Simulation summary

Calculations on BaGaB4O8(OH)·H2O (C2/c) with r2SCAN shifted to the HSE06 gap yield a long-wavelength index of refraction of 1.60, an electronic contribution to the dielectric constant of 2.55, a n at 589 nm of 1.61, a static electronic birefringence of 0.053, an optical anisotropy Δn (589 nm) of 0.055 and an Abbe no. of 75.
With r2SCAN+rVV10 shifted to the HSE06 gap, we obtain for Al$_2$SbAs (No. 115) a long-wavelength index of refraction of 3.02, an electronic contribution to the dielectric constant of 9.14, a n at 589 nm of 3.37, a static electronic birefringence of 0.037, an optical anisotropy Δn (589 nm) of 0.025 and an absorption threshold for vertical transitions at α = 1 μm⁻¹ of 1.72 eV.